DFT results

r²SCAN+D3(BJ) gives 2H-GaS a calculated band gap E_g of 1.95 eV. In the lab, it shows a band gap of 2.5 eV.
r2SCAN meta-GGA predicts that tetragonal magnesium gold germanide (Mg2AuGe) (space group P4/mmm, no. 123) has a Ge NQCC (absolute value) of 19.4 MHz and a frequency of the uppermost Ge NQR line of 3.23 MHz.
HSE06 hybrid DFT predicts that Fr2MnI6 (space group Fm-3m) has a calculated bandgap E_g for a single spin orientation of 3.38 eV.
r²SCAN+rVV10 gives elpasolite Cs2KEuCl6 a CBM effective mass of 13.00 m0.